DFT results

With r²SCAN, we obtain for Ti2VSi6 in C222 a volume of the conventional unit cell (18 atoms) of 242.3 Å³.

With HSEsol, we obtain for Tl2Mg7Zn15Te24 in P1 a volume of the conventional unit cell of 1448 Å³ and a number of atoms in the cell of 48.

With HSE, we obtain for Sr2La2N3H in R-3m, no. 166 a volume of the conventional unit cell (hexagonal axes, Z = 3) of 457.2 Å³.

Calculations on Ba5In2Sn in I4/mcm with r²SCAN yield a volume of the conventional unit cell of 1429 Å³, a number of atoms in the cell of 32 and a volume per atom of 44.65 Å³.